Sr2NiSn2 (space group C2/m); r2SCAN; number of electrons in occupied 3d states per Ni atom: 9.0; barycentre of the filled part of the Ni 3d band referenced to the Fermi energy: -1.47 eV; number of electrons in occupied 5s states per Sn atom: 1.6; barycentre of the filled part of the Sn 5s band referenced to the Fermi energy: -7.15 eV; number of electrons in occupied 5p states per Sn atom: 3.5; barycentre of the filled part of the Sn 5p band referenced to the Fermi energy: -1.89 eV
AuInLaSr (space group F4̄3m, No. 216); r2SCAN; number of electrons in occupied 5s states per In atom: 1.4; barycentre of the filled part of the In 5s band referenced to the Fermi energy: -5.24 eV; number of electrons in occupied 5p states per In atom: 2.6; barycentre of the filled part of the In 5p band referenced to the Fermi energy: -1.09 eV